Computed values

Calculations on Gd2O2IBr (P4mm, #99) with r²SCAN+rVV10 yield an I quadrupolar coupling magnitude of 38.1 MHz, a frequency of the uppermost I NQR line of 11.4 MHz, an electric field gradient V_zz at Br of -8.74 ×10²¹ V/m², a bromine electric field gradient (EFG) asymmetry parameter of 0.00, a Br quadrupolar coupling magnitude of 65.3 MHz and a frequency of the uppermost Br NQR line of 32.6 MHz. Calculations on cubic SiGe(110)/tetragonal HgCdTe2(100) [zincblende (110)] with r²SCAN+rVV10 with HSE06 band edges yield a VBO (SiGe − HgCdTe2) of 0.77 eV and a CBO (SiGe − HgCdTe2) of 1.35 eV. Calculations on Ra5GeBr5 (C2/m, #12) with r²SCAN+rVV10 yield an electric field gradient V_zz at Ge of -2.31 ×10²¹ V/m², a germanium electric field gradient (EFG) asymmetry parameter of 0.99, a Ge quadrupolar coupling magnitude of 10.9 MHz and a frequency of the uppermost Ge NQR line of 1.67 MHz. Calculations on Cr3Mn2N (P41, #76) with r2SCAN yield a magnetization M of 0.00 Bohr magnetons per atom. Calculations on NiHf2S4 (Cm, #8) with r2SCAN yield an elastic tensor component C46 of -8.1 GPa. With HSE06, we obtain for Ge(BF4)2 (C2/m, #12) a computed band gap of 6.88 eV. Calculations on KLi2LaBi2 (P-3m1, #164) with HSE06 yield a mean atomic volume of 30.6 Å³/atom. Calculations on glassy Ti0.88Sr0.12O1.88 with r²SCAN+rVV10 (remark: a learned potential made the glass) yield a harmonic heat capacity at 100 K of 0.237 J g⁻¹ K⁻¹, a harmonic heat capacity at 150 K of 0.378 J g⁻¹ K⁻¹, a harmonic heat capacity at 200 K of 0.491 J g⁻¹ K⁻¹, a harmonic heat capacity at 250 K of 0.575 J g⁻¹ K⁻¹, a harmonic heat capacity at 300 K of 0.638 J g⁻¹ K⁻¹ and a harmonic heat capacity at 400 K of 0.719 J g⁻¹ K⁻¹. Calculations on a neutral Sc vacancy (site 2 of 4) in Sc7AlN8 (Pmmm) (32-atom cell) with DD-PBE0 yield a computed width of the largest electronic gap close to E_F of 0.444 eV and a computed E_LUMO − E_HOMO of 0.000 eV. Calculations on glassy GaInSnOx (Ga:In:Sn = 47:29:24) with r²SCAN+rVV10 (remark: a learned potential made the glass) yield a Born effective charge averaged over Ga atoms of 3.04 e, a Born effective charge averaged over In atoms of 3.28 e, a Born effective charge averaged over O atoms of -2.07 e and a Born effective charge averaged over Sn atoms of 4.03 e. Calculations on ReRu2IrSi6 (Pbcn, #60) with r2SCAN yield a bulk modulus B of 214 GPa. With r²SCAN+rVV10 with HSE06 band edges, we obtain for cubic BaSe(100)/tetragonal BaS3(001) a VBO (BaSe − BaS3) of 1.35 eV and a CBO (BaSe − BaS3) of 1.57 eV. Calculations on Sr7CaRh2O12 (R32, #155) with r2SCAN yield a bandgap pressure coefficient α_P of -9.7 meV/GPa, a computed volumetric deformation potential of the energy gap of 1.05 eV, a computed slope of the minimum direct gap vs. ln(V/V_0) of 0.94 eV, a volume scaling exponent of the magnetic moment of 0.13 and a bulk modulus of elasticity of 108 GPa. Calculations on Fe2RhCu (P4/mmm) with r2SCAN yield an electric field gradient V_zz at Fe of -3.58 ×10²¹ V/m², an iron electric field gradient (EFG) asymmetry parameter of 0.37, an electric field gradient V_zz at Rh of -1.59 ×10²¹ V/m², a rhodium electric field gradient (EFG) asymmetry parameter of 0.00, an electric field gradient V_zz at Cu of 1.73 ×10²¹ V/m² and a copper electric field gradient (EFG) asymmetry parameter of 0.00. Calculations on Nb2V3Ga (R-3m, #166) with r2SCAN yield a (ρλ)_max (worst transport axis) of 11.5 ×10⁻¹⁶ Ω m². Calculations on As on the O site in wurtzite zinc(II) oxide (P63mc, #186) with DD-RSH-CAM (remark: further charges may be stable) yield an emission FWHM at 300 K for hole capture in charge state -1 of 0.51 eV. Calculations on Ag2ZnIn (Fmmm, #69) with SCAN yield a computed band gap of 0.00 eV. With r2SCAN, we obtain for Ni5Cu4 (I4/mmm) (remark: metallic, and in good metals electrons carry most of the heat) a ratio of bulk to shear moduli (K/G) of 2.52, a longitudinal elastic wave velocity (v_l) of 5.64 km s⁻¹, a shear wave velocity of 2.87 km s⁻¹, an average sound velocity of 3.22 km s⁻¹, a T_Debye of 433 K and a minimum lattice thermal conductivity κ_min of 1.3 W/m-K. Calculations on KEuZnTe3 (Cmcm, #63) with r²SCAN+rVV10 yield a europium 5d density of states at the Fermi energy per eV per europium atom of 0.069, a europium 4f density of states at the Fermi energy per eV per europium atom of 1.71, a zinc 3d density of states at the Fermi energy per eV per zinc atom of 0.013, a tellurium 5s density of states at the Fermi energy per eV per tellurium atom of 0.003 and a tellurium 5p density of states at the Fermi energy per eV per tellurium atom of 0.47. Calculations on Rb2NiBr2Cl4 (I4/mmm, #139) with r²SCAN+U+rVV10 yield a Ni quadrupolar coupling magnitude of 4.79 MHz, a frequency of the uppermost Ni NQR line of 2.40 MHz, an electric field gradient V_zz at Br of 57.9 ×10²¹ V/m², a bromine electric field gradient (EFG) asymmetry parameter of 0.00, a Br quadrupolar coupling magnitude of 432 MHz and a frequency of the uppermost Br NQR line of 216 MHz. With r²SCAN shifted to the HSE06 gap, we obtain for TbDy2YN4 (P2/m, #10) (remark: 4f levels left out) a computed onset energy in excess of the band gap E_g of 0.30 eV, a direct absorption edge (α = 10 μm⁻¹) of 1.35 eV, an α at 589 nm (direct transitions only) of 21 per μm and a maximum theoretical PV efficiency for a 0.5-micrometer-thick absorber (direct absorption only) of 23.0 %. With r²SCAN+U, we obtain for BaNi2Sc8O15 (Cmc21, #36) a computed minimum direct band gap of 4.09 eV. Calculations on Mg2SnSiAs4 (I-4, #82) with PBEsol yield a hole effective mass (harmonic mean over directions) of 0.236 m₀ and a median energy of optical excitations of 3.527 eV. With r²SCAN with HSE06 band edges, we obtain for Si on P's site in AlGeP (P3m1) (site 1c at 2/3 1/3 0.41) an acceptor ionization energy (-/0) of 0.04 eV and a (-/0) acceptor level below the conduction band of 1.25 eV. With r2SCAN, we obtain for NiRh4Ge2 (R-3m, #166) a (ρλ)_max (worst transport axis) of 19.8 ×10⁻¹⁶ Ω m² and a spin polarization P of the electric current of 77 %. With r2SCAN, we obtain for CaLaCo4P4 (P4/mmm, #123) a volume scaling exponent of the magnetic moment of 0.53 and a bulk modulus of elasticity of 99.5 GPa. Calculations on a missing S atom in Mo2SeS3 (P-6m2, #187) (site 2g at 0 0 0.31) with r²SCAN+rVV10 with HSE06 band edges yield an unpaired-spin count for q = 0 of 0.00, an unpaired-spin count for q = -1 of 1 and an unpaired-spin count for q = -2 of 0.00. With HSE12s, we obtain for Zr3S2Se4 (P-3m1, #164) a computed lowest direct band-gap energy E_dir of 1.498 eV. Calculations on MoNiPt (Imm2, #44) with r2SCAN yield a bulk modulus B of 277 GPa. With MACE-MPA-0 (machine-learned potential), we obtain for Au2Ag7 (P-31m) a bulk modulus B of 91 GPa. Calculations on CrCoIr6 (P4/mmm, #123) with r2SCAN yield a chromium 3d density of states at the Fermi energy per eV per chromium atom of 0.75, a cobalt 3d density of states at the Fermi energy per eV per cobalt atom of 1.00 and an iridium 5d density of states at the Fermi energy per eV per iridium atom of 0.66. Calculations on Gd3CuSiS7 (P63, #173) with r²SCAN and HSE06 yield an ε(0) of 15.1.